Simulation summary

Compound, Symmetry, System, Theory, Remark, Result
ZrScInAl, "I4/mmm, #139", -, WC, doubtful: it includes the strain energy of another functional's geometry, energy of mixing from Zr2InAl and Sc2InAl in the P4/mmm structure 19.34 meV/atom
Ag2Ga2GeO6, C2/m, -, DFT-r2SCAN, -, field gradient Vzz (Ag) -18.2 ×10²¹ V/m²; field gradient's asymmetry (Ag) 0.03; field gradient Vzz (Ga) 4.14 ×10²¹ V/m²; field gradient's asymmetry (Ga) 0.31; quadrupole coupling size (Ga) 17.1 MHz; highest NQR line (Ga) 8.69 MHz
TiCoNi₂, "I4/mmm, #139", -, DFT-r2SCAN, -, plasma frequency 4.16 eV; rms Fermi velocity 4.66 ×10⁵ m/s; resistivity times mean free path 13.9 ×10⁻¹⁶ Ω m²; lowest plasma frequency 3.99 eV; highest plasma frequency 4.50 eV; resistivity times mean free path along best axis 11.5 ×10⁻¹⁶ Ω m²
BaSnO₃ (001), "C2/c, #15", 11.0 Å thick layer, DFT-PBEsol, -, surface energy 0.7 J/m2
Ru2ZnSn, Fm-3m, -, DFT-r2SCAN, -, interband ε2 (3 eV) 9.9; interband ε2 (5 eV) 4.0
CaF₂, "P4₂/mnm, #136", -, DFT-r2SCAN, -, elastic constant (C11) 77.5 GPa; elastic constant (C12) 68.8 GPa; elastic constant (C13) 54.2 GPa; elastic constant (C33) 143 GPa; elastic constant (C44) 25.7 GPa; elastic constant (C66) 67.7 GPa
Sr₂CaCu₉, "R3̄m, #166", -, DFT-r2SCAN, -, field gradient Vzz (Sr) -1.53 ×10²¹ V/m²; field gradient's asymmetry (Sr) 0.00; quadrupole coupling size (Sr) 11.3 MHz; highest NQR line (Sr) 1.88 MHz; field gradient Vzz (Ca) 3.34 ×10²¹ V/m²; field gradient's asymmetry (Ca) 0.00
rhombohedral NiBr₂(0001)/cubic PbS(111) interface, -, -, r2SCAN+rVV10, -, work of separation 0.18 J/m²; shortest distance across 3.47 Å; interface dipole 0.80 eV
Hg₃TeS₂F₆, "P3̄m1, #164", -, r2SCAN+rVV10, -, hole mass (in the ab plane) 1.3 m_e; hole mass (along c) 4.8 m_e
Y₂BC₂ (001), "I4/mmm, #139", -, DFT-r2SCAN, -, surface energy 1.7 J/m2
InGa₂N₂As, "Cm, #8", -, DFT-r2SCAN, -, lattice constant a 6.207 Å; lattice constant b 10.56 Å; lattice constant c 3.561 Å; density 6.206 g/cm³; mean distance to the nearest neighbour 2.070 Å; mean distance from In to its 2 nearest neighbours 2.193 Å
YAlCO, "P6₃mc, #186", -, DFT-r2SCAN, -, mean phonon frequency (Y) 187 cm-1; mean phonon frequency (Al) 364 cm-1; mean phonon frequency (C) 524 cm-1; mean phonon frequency (O) 440 cm-1
ZnSc₆Se₅, "C2/m, #12", -, DFT-r2SCAN, -, field gradient Vzz (Zn) 0.41 ×10²¹ V/m²; field gradient's asymmetry (Zn) 0.74; quadrupole coupling size (Zn) 1.21 MHz; highest NQR line (Zn) 0.334 MHz
NaSr3Gd(PO4)3F, P-3, -, DFT-r2SCAN, -, vibrational free energy (50 K) 78 meV/atom; vibrational free energy (100 K) 76 meV/atom; vibrational free energy (200 K) 65 meV/atom; vibrational free energy (298 K) 47 meV/atom; vibrational free energy (600 K) -41 meV/atom; vibrational free energy (1000 K) -211 meV/atom
Fd-3m ZnGa2O4(100) on Fd-3m Co3O4(100), -, -, r2SCAN+rVV10, -, shortest distance across 1.90 Å
ScPt2Zn3, P6/mmm, +0.5% biaxial strain in the (0001) plane, DFT-r2SCAN, -, "density of states within about 0.2 eV of the Fermi level 0.532 states/eV per atom; energy relative to the unstrained cell 0.610 meV/atom; mean in-plane stress, positive in tension 1.145 GPa"